Calculated properties

- MgRu2Zr3 in P4/mmm, no. 123: r²SCAN zirconium 4d occupation number per atom 3.1, normalized first moment of the occupied Zr 4d projected density of states about E_F -2.30 eV, ruthenium 4d occupation number per atom 7.4, normalized first moment of the occupied Ru 4d projected density of states about E_F -2.75 eV
- GeNbPt in P-62m, no. 189: r²SCAN niobium 4d occupation number per atom 4.3, normalized first moment of the occupied Nb 4d projected density of states about E_F -2.58 eV, platinum 5d occupation number per atom 8.9, normalized first moment of the occupied Pt 5d projected density of states about E_F -4.37 eV, germanium 4s occupation number per atom 1.3, normalized first moment of the occupied Ge 4s projected density of states about E_F -10.19 eV
- C10H8Cl3N3OS in P-1, no. 2: r²SCAN+rVV10 nitrogen 2p occupation number per atom 3.4, centre of gravity of the occupied N 2p states with respect to the top of the valence band -4.55 eV, sulfur 3p occupation number per atom 3.1, centre of gravity of the occupied S 3p states with respect to the top of the valence band -4.84 eV, chlorine 3p occupation number per atom 5.0, centre of gravity of the occupied Cl 3p states with respect to the top of the valence band -4.05 eV
- AlLaY2 in Immm, no. 71: r²SCAN aluminum 3p occupation number per atom 2.2, normalized first moment of the occupied Al 3p projected density of states about E_F -1.59 eV